Task: estimate the DFT-HSE06 result for the carbon–aluminum complex (C_i–Al_Si) in diamond cubic Si (Fd-3m) (remark: Al_Si–C_i can rearrange into a lower defect).
Answer: magnetic moment (q = 0) 1 μB and magnetic moment (q = -1) 0 μB

Q: What does DFT-HSE06 give for the vacancy–oxygen complex (V_S–O_S) in tungstenite (WS2) (P6_3/mmc)?
A: The magnetic moment (q = 0) is 0 μB and the magnetic moment (q = -1) is 1 μB.

Task: estimate the DFT-HSE06 result for the vacancy–lithium complex (V_Zn–Li_Zn) in wurtzite ZnO (P6_3mc).
Answer: magnetic moment (q = -1) 2 μB, magnetic moment (q = -2) 1 μB and magnetic moment (q = -3) 0 μB

Q: What does DFT-HSE06 give for the hydrogen–nitrogen complex (H_i–N_O) in anatase TiO2 (remark: N_O–H_i(+6) may not be converged)?
A: The magnetic moment (q = +6) is 0 μB.

Q: What does DFT-HSE06 give for the vacancy–nitrogen complex (V_La–N_O) in hexagonal La2O3 (remark: the host may rearrange around N_O–v_La(0))?
A: The magnetic moment (q = 0) is 2 μB.

Task: estimate the DFT-HSE06 result for the vacancy–nitrogen complex (V_O–N_O) in InGaZnO4 (P2/m) (atomically ordered alloy) (remark: N_O–v_O(+6) may not be converged).
Answer: magnetic moment (q = +6) 1 μB